Formula  Space group  System  Functional  Result
Cu3Mo2O9  No. 2  calculated at 300 K  r2SCAN  median group speed of heat-carrying modes in the direction of poorest heat conduction 0.96 km s⁻¹
GeSeS  No. 25  calculated at 600 K  r2SCAN+rVV10  median group speed of heat-carrying modes in the direction of poorest heat conduction 1.2 km s⁻¹; τ_median of heat carriers along the axis of smallest κ 12 ps
La3Au3Sb4  No. 220  calculated at 600 K  r2SCAN+rVV10  median velocity of the phonons responsible for heat conduction 2.0 km s⁻¹
TmBi2O4Cl  No. 123  calculated at 600 K  r2SCAN  median phonon group velocity (heat-carrying modes, κ_max direction) 2.1 km s⁻¹; median heat-carrier lifetime in the most thermally conductive direction 4.7 ps
CrVS3  No. 11  calculated at 300 K  r2SCAN  median group speed of heat-carrying modes in the direction of poorest heat conduction 2.2 km s⁻¹; τ_median of heat carriers along the axis of smallest κ 26 ps
Y2Ti2O5Te2  I4/mmm  at 300 K  r2SCAN+rVV10  median group speed of heat-carrying modes in the direction of poorest heat conduction 2.1 km s⁻¹; τ_median of heat carriers along the axis of smallest κ 180 ps
HfTe3  No. 11  calculated at 300 K  r2SCAN+rVV10  median phonon group velocity (heat-carrying modes, κ_max direction) 1.4 km s⁻¹; median heat-carrier lifetime in the most thermally conductive direction 16 ps
CsLuW2O8  No. 13  calculated at 600 K  r2SCAN  median phonon group velocity (heat-carrying modes, κ_max direction) 1.6 km s⁻¹; median heat-carrier lifetime in the most thermally conductive direction 1.2 ps
CuSbS3  No. 148  calculated at 300 K  r2SCAN+rVV10  median group speed of heat-carrying modes in the direction of poorest heat conduction 1.6 km s⁻¹; τ_median of heat carriers along the axis of smallest κ 50 ps
Fe6O7F5  C2  at 300 K  r2SCAN+U  median phonon group velocity (heat-carrying modes, κ_max direction) 3.0 km s⁻¹; median heat-carrier lifetime in the most thermally conductive direction 6.2 ps
gamma-FeO(OH)  No. 36  calculated at 300 K  r2SCAN+U+rVV10  median group speed of heat-carrying modes in the direction of poorest heat conduction 2.3 km s⁻¹; τ_median of heat carriers along the axis of smallest κ 24 ps
ordered Ba0.5Sr0.5V2N4  No. 162  calculated at 300 K  r2SCAN  median phonon group velocity (heat-carrying modes, κ_max direction) 2.2 km s⁻¹; median heat-carrier lifetime in the most thermally conductive direction 12 ps
AgGa5Se4S4  No. 111  calculated at 600 K  r2SCAN  median group speed of heat-carrying modes in the direction of poorest heat conduction 1.6 km s⁻¹; τ_median of heat carriers along the axis of smallest κ 31 ps
AgCoO2  P63/mmc  at 300 K  r2SCAN+U  median phonon group velocity (heat-carrying modes, κ_max direction) 3.7 km s⁻¹; median heat-carrier lifetime in the most thermally conductive direction 18 ps
GaGeS  R-3m  at 300 K  r2SCAN+rVV10  median group speed of heat-carrying modes in the direction of poorest heat conduction 1.7 km s⁻¹; τ_median of heat carriers along the axis of smallest κ 150 ps
CaIn2Se4  No. 66  calculated at 300 K  r2SCAN+rVV10  median phonon group velocity (heat-carrying modes, κ_max direction) 1.5 km s⁻¹; median heat-carrier lifetime in the most thermally conductive direction 7.1 ps
Sr2NCl  No. 166  calculated at 600 K  r2SCAN  median group speed of heat-carrying modes in the direction of poorest heat conduction 1.8 km s⁻¹; τ_median of heat carriers along the axis of smallest κ 4.4 ps
CuSeO4  P21/m  at 300 K  r2SCAN  median phonon group velocity (heat-carrying modes, κ_max direction) 2.5 km s⁻¹; median heat-carrier lifetime in the most thermally conductive direction 5.8 ps
AgPtTeO6  No. 15  calculated at 300 K  r2SCAN  median phonon group velocity (heat-carrying modes, κ_max direction) 2.1 km s⁻¹; median heat-carrier lifetime in the most thermally conductive direction 16 ps
SrV3O7  No. 62  calculated at 300 K  r2SCAN+U  median group speed of heat-carrying modes in the direction of poorest heat conduction 1.7 km s⁻¹; τ_median of heat carriers along the axis of smallest κ 5.4 ps
Sr2MnO3F  No. 129  calculated at 300 K  r2SCAN+U  median group speed of heat-carrying modes in the direction of poorest heat conduction 2.4 km s⁻¹; τ_median of heat carriers along the axis of smallest κ 8.5 ps
CaPtGeO6  No. 163  calculated at 300 K  r2SCAN  median group speed of heat-carrying modes in the direction of poorest heat conduction 1.8 km s⁻¹; τ_median of heat carriers along the axis of smallest κ 15 ps
Pd(SeO3)2  No. 14  calculated at 600 K  r2SCAN  median group speed of heat-carrying modes in the direction of poorest heat conduction 1.8 km s⁻¹; τ_median of heat carriers along the axis of smallest κ 13 ps
BaCu3O4  No. 65  calculated at 300 K  r2SCAN  median phonon group velocity (heat-carrying modes, κ_max direction) 2.5 km s⁻¹; median heat-carrier lifetime in the most thermally conductive direction 2.3 ps